DFT-r2SCAN run on Ti-Ni-Cd compound TiNi6Cd in P4/mmm, #123 (remark: another spin order may be lower) finished: total spin moment = 1.35 μB/formula unit
AM05 run on Zr-Co-Ni compound ZrCo2Ni4 in I4/mmm, #139 finished: total spin moment = 3.64 μB/formula unit